First-principles data

According to Boltzmann equation in PET-MAD, on a structure that the potential relaxed and DFT didn't, AlYTeO6 (space group P312) (temperature: 300) has a share of the lattice thermal conductivity that is tunnelling between modes at 300 K by the Boltzmann equation in a learned potential of 1.38 %, a share of the heat-carrying phonons' scattering that is by four-phonon collisions at 300 K by the Boltzmann equation in a learned potential of 2.6 %, a free path beyond which half of the heat is carried at 300 K by the Boltzmann equation in a learned potential of 49.6 nm, a lattice thermal conductivity along a at 300 K by the Boltzmann equation in a learned potential of 14.17 W/(m K), a lattice thermal conductivity along b at 300 K by the Boltzmann equation in a learned potential of 14.17 W/(m K) and a lattice thermal conductivity along c at 300 K by the Boltzmann equation in a learned potential of 11.18 W/(m K). At the Boltzmann equation in PET-MAD, on a structure that the potential relaxed and DFT didn't level, MgTe (magnesium telluride) (space group F-43m) (temperature: 300) shows a share of the lattice thermal conductivity that is tunnelling between modes at 300 K by the Boltzmann equation in a learned potential of 1.06 %, a share of the heat-carrying phonons' scattering that is by four-phonon collisions at 300 K by the Boltzmann equation in a learned potential of 19.1 %, a free path beyond which half of the heat is carried at 300 K by the Boltzmann equation in a learned potential of 200.3 nm, a lattice thermal conductivity along a at 300 K by the Boltzmann equation in a learned potential of 17.26 W/(m K), a lattice thermal conductivity along b at 300 K by the Boltzmann equation in a learned potential of 17.26 W/(m K) and a lattice thermal conductivity along c at 300 K by the Boltzmann equation in a learned potential of 17.26 W/(m K).